First-principles data

compound; symmetry; theory; remark; result
TiNi2Ga; P4/mmm, #123; DFT-r2SCAN; -; "unit cell volume 50.91 Å³; number of formula units Z 1"
Ba2Zn7Cd; P-4m2, #115; DFT-PBEsol; -; "unit cell volume 218.9 Å³; number of formula units Z 1"
CaZnAsN; P4/nmm; r²SCAN+SOC; -; unit cell volume (Z = 2) 137.6 Å³
β-FeMoO4; -; r²SCAN+U; -; "unit cell volume 661.9 Å³; number of formula units Z 8"
MnFe5; P6/mmm, #191; DFT-PBEsol; -; "unit cell volume 60.22 Å³; number of formula units Z 1; volume per atom 10.04 Å³"
Ba2Ni6As5; I4/mmm; DFT-r2SCAN; -; unit cell volume (26 atoms) 478.4 Å³
CuAuAgIn; I-4m2, #119; DFT-HSE06; -; unit cell volume (Z = 2) 137.3 Å³
rhombohedral Y2Fe17N3; R-3m, #166; DFT-r2SCAN; -; "unit cell volume (hexagonal axes) 823.0 Å³; number of atoms in the cell 66; volume per atom 12.47 Å³"
KRhS2; P-3m1, #164; r²SCAN+D3(BJ)-ATM; -; unit cell volume (4 atoms) 79.84 Å³
PtAg; P6_3/mmc, #194; DFT-PBEsol; -; "unit cell volume (Z = 2) 62.53 Å³; volume per atom 15.63 Å³"
LiZn; P4/mmm, #123; DFT-PBE; -; "unit cell volume 29.60 Å³; number of atoms in the cell 2; volume per atom 14.80 Å³"
Pd3InSn2Sb6; R-3, #148; MACE-MPA-0 (machine-learned potential); -; "unit cell volume (hexagonal axes) 908.0 Å³; number of atoms in the cell 36"
ScTaRuFe; P4mm, #99; DFT-PBEsol; -; "unit cell volume 59.72 Å³; number of atoms in the cell 4"
Zn2La; Fd-3m, #227; PET-OMat-S (machine-learned potential); -; "unit cell volume 512.0 Å³; number of formula units Z 8; volume per atom 21.33 Å³"
BiSeO; I4/mmm, #139; BEEF-vdW; -; unit cell volume (Z = 4) 259.8 Å³
In4Sn; C2/m; DFT-PBE; -; unit cell volume (Z = 2) 272.2 Å³
Y15MoAu16; Fm-3m; DFT-r2SCAN; -; "unit cell volume 2911 Å³; number of formula units Z 4"
VCuZn2; P4/mmm, #123; DFT-r2SCAN; -; "unit cell volume 52.68 Å³; number of formula units Z 1"
Ta4P4Te3Se; C2, #5; PET-MAD-S 1.6 (machine-learned potential); -; unit cell volume (24 atoms) 459.3 Å³
Ir7In; Fm-3m, #225; DFT-r2SCAN; -; "unit cell volume 474.5 Å³; number of atoms in the cell 32; volume per atom 14.83 Å³"
rocksalt SnAs; -; DFT-PBE; -; "unit cell volume 195.3 Å³; number of atoms in the cell 8"
Mg4NSbCl2; I-4m2; DFT (LDA); -; "unit cell volume 306.7 Å³; number of formula units Z 2"
Ta3Al4; Immm, #71; MS-PBEl; -; "unit cell volume 229.1 Å³; number of atoms in the cell 14"
CoNiF4; Cmmm, #65; DFT-PBE; -; "unit cell volume (12 atoms) 140.5 Å³; volume per atom 11.71 Å³"
Pd4Pt2Cu3; C2/m, #12; DFT-r2SCAN; -; unit cell volume (18 atoms) 250.9 Å³
Mg3S2Se; Cm, #8; DFT-HSE06; -; "unit cell volume 571.1 Å³; number of atoms in the cell 24; volume per atom 23.79 Å³"
Pb2HfSnO6; Fm-3m; DFT-PBE; -; "unit cell volume (Z = 4) 568.3 Å³; volume per atom 14.21 Å³"
TbMn2B2; I4/mmm, #139; DFT-HSE06; "not the ground state; doubtful"; unit cell volume (10 atoms) 139.7 Å³
Li2CaRuSi; P4/nmm, #129; DFT-r2SCAN; -; unit cell volume (Z = 2) 212.4 Å³
L10 NiFe; P4/mmm; EAM (force field); -; "unit cell volume 22.67 Å³; number of formula units Z 1"
Ta3Pd; Cmmm, #65; LAK; -; "unit cell volume (Z = 2) 144.4 Å³; volume per atom 18.05 Å³"
HfZrSnSe6; R3, #146; r²SCAN+D3(BJ); -; unit cell volume (hexagonal axes, Z = 3) 702.0 Å³